r²SCAN run on CsIr(PO4)2 (C2/m) finished: heat of formation = -1.90 eV/atom
r²SCAN run on Y2Ni3Zn (Fmmm) finished: heat of formation = -0.34 eV/atom
r²SCAN run on In2TiF6 (C2/m), [001], [010] shear strain component = +3% (remark: doubtful: it relaxed to a cell whose proportions differ from the given one's by over 8%) finished: static dielectric constant = 25.9
r²SCAN run on TiPtZn (P4/nmm) finished: heat of formation = -0.59 eV/atom
HSE06 + spin-orbit coupling run on NaBaP (P-62m) finished: S_undoped(900 K) with DOS scattering = -542 μV/K
r²SCAN run on Zr2Co2Al (P4/mbm) finished: PDOS(E_F) of zirconium 4d orbitals per eV per atom of Zr = 0.95, PDOS(E_F) of cobalt 3d orbitals per eV per atom of Co = 0.53, PDOS(E_F) of aluminum 3p orbitals per eV per atom of Al = 0.42
r²SCAN run on Ag4Al (Immm), at 15 GPa finished: density of states N(E) averaged over approximately E_F ± 0.2 eV = 0.218 states/eV per atom
r2SCAN+rVV10 run on NbC2H6SeCl5 (Cmc21) finished: valence-band separation E_v1 − E_v2 = 0.00 eV
HSE06 + spin-orbit coupling run on ZnS0.375Te0.625/InP on InP(110) finished: valence-band offset (first layer minus the second layer) = 0.118 eV, calculated energy gap of the first layer = 1.790 eV, calculated energy gap of the second layer = 1.384 eV
HSE run on Ta5CN4 (P-6m2), B(N) defect (site 2 of 2), substitution level 1/16 finished: density of states N(E) averaged over approximately E_F ± 0.4 eV = 0.328 states/eV per atom
r²SCAN run on Sc4Ti2N3S3 (C2/c) finished: DOS(E_F) = 0.28 per eV per atom
r²SCAN run on Sc6PdC4 (Cmcm) finished: PDOS(E_F) of scandium 3d orbitals per eV per atom of Sc = 0.11, PDOS(E_F) of palladium 4d orbitals per eV per atom of Pd = 0.025, PDOS(E_F) of carbon 2p orbitals per eV per atom of C = 0.17
r2SCAN+rVV10 with HSE06 band edges run on Ga2TeSe2 (I41md), F on Te's site finished: FWHM at 300 K of the luminescence from hole capture by a centre of charge -1 = 0.44 eV
r²SCAN run on La4Cu3Ag (Pmm2) finished: Cu–Cu nearest-neighbor distance = 2.69 angstrom, minimum Cu–Ag interatomic distance = 2.77 angstrom, minimum La–Cu interatomic distance = 2.94 angstrom
r2SCAN+U run on MnFeSc2O6 (P21/m) finished: crystal density = 4.44 g/cm3, energy above the lowest-energy combination of other phases = 15 meV atom⁻¹
r²SCAN run on Sr2Pd6Bi (C2/m) finished: DOS(E_F) (with SOC) = 0.46 per eV per atom
HSE run on WCoPt (Imm2) finished: density of states N(E) averaged over approximately E_F ± 0.4 eV = 0.495 states/eV per atom
HSE06 with r2SCAN's spin-orbit shift run on MoxW1−xS2 (x = 0.5)/ZrSeS van der Waals heterostructure finished: calculated energy gap of the bottom layer = 1.376 eV, calculated energy gap of the top layer = 2.051 eV
r²SCAN run on Ca3ScZr2As6 (C2/m) finished: average interband ε₂ between 800 and 2500 nm = 12
r2SCAN+rVV10 run on USbTe (P4/nmm) finished: number of 6d electrons per uranium atom in filled states = 2.4, number of 5f electrons per uranium atom in filled states = 3.1, U 5f-band center vs. E_F (occupied states) = -0.45 eV, number of 5s electrons per antimony atom in filled states = 1.6, Sb 5s-band center vs. E_F (occupied states) = -9.32 eV, number of 5p electrons per antimony atom in filled states = 3.2
r2SCAN with HSE06 band edges run on interface between Nb3Pt and 4H-SiC (0001) (remark: this method failed its lab check) finished: electron Schottky barrier = 1.00 eV, hole Schottky barrier = 2.14 eV
r2SCAN+rVV10 run on (11-20) LiAlP2S6 surface (P-31c) finished: γ_surf = 0.48 J/m2
r²SCAN run on LiRhCd2 (Fm-3m) finished: minimum Li–Cd interatomic distance = 2.78 angstrom, minimum Rh–Cd interatomic distance = 2.78 angstrom
r²SCAN run on NiPd5As (P4/mmm) finished: largest sphere-integrated spin magnetic moment = 1.37 μB